| compound | space group | case | theory | result |
|---|---|---|---|---|
| Zr2V2C3Si | No. 44 | - | PET-MAD-S 1.6 (machine-learned potential) | lowest zone-center optical phonon frequency (negative if imaginary) -72.06 cm⁻¹ |
| Ca2NbO4 | No. 139 | - | HSE06 | lowest zone-center optical phonon frequency (negative if imaginary) -58.06 cm⁻¹ |
| YAlPAs | R3m | - | PBEsol | lowest zone-center optical phonon frequency (negative if imaginary) -30.41 cm⁻¹; mean high-frequency relative permittivity 9.234; polarization-averaged long-wavelength refractive index 3.039 |
| YCuS2 | No. 156 | - | LDA | lowest zone-center optical phonon frequency (negative if imaginary) 101.2 cm⁻¹; mean high-frequency relative permittivity 9.379; polarization-averaged long-wavelength refractive index 3.063 |
| Sr2ZnNBi | P21/m | - | r²SCAN | lowest zone-center optical phonon frequency (negative if imaginary) 49.66 cm⁻¹; lattice thermal conductivity (κxx + κyy + κzz)/3 at 300 K 1.968 W/(m·K); average κL at 300 K (isotopically pure) 1.976 W/(m·K) |
| ordered MoS0.5Te1.5 | No. 164 | - | BEEF-vdW | lowest zone-center optical phonon frequency (negative if imaginary) 10.04 cm⁻¹ |
| Sc5Co4In | No. 123 | - | PBEsol | lowest zone-center optical phonon frequency (negative if imaginary) 55.90 cm⁻¹ |
| AuAg3 | No. 139 | -1% equibiaxial strain in (001) | PBEsol | lowest zone-center optical phonon frequency (negative if imaginary) 98.46 cm⁻¹ |
| NiAl4Si | No. 123 | constrained to the PtAl4Si lattice | PET-OMat-S (machine-learned potential) | lowest zone-center optical phonon frequency (negative if imaginary) 147.3 cm⁻¹ |
| Ti2BAs | No. 63 | - | PBEsol | lowest zone-center optical phonon frequency (negative if imaginary) 94.26 cm⁻¹ |
| Ba2InO3F | No. 129 | - | HISS | lowest zone-center optical phonon frequency (negative if imaginary) 42.87 cm⁻¹ |
| YTiP2 | No. 166 | - | PET-MAD-S 1.6 (machine-learned potential) | lowest zone-center optical phonon frequency (negative if imaginary) 153.2 cm⁻¹ |
| ordered Hf0.5Ti1.5Zr2N | No. 69 | - | PBEsol | lowest zone-center optical phonon frequency (negative if imaginary) 64.95 cm⁻¹ |
| FeRhAl2 | P4/mmm | - | r²SCAN | lowest zone-center optical phonon frequency (negative if imaginary) 179.4 cm⁻¹ |
| FeNi2Te4 | No. 12 | at 7.5 gigapascals | PBEsol | lowest zone-center optical phonon frequency (negative if imaginary) 57.48 cm⁻¹ |
| MnHfN2 | No. 156 | constrained to the ZnHfN2 lattice | PBEsol | lowest zone-center optical phonon frequency (negative if imaginary) 98.76 cm⁻¹ |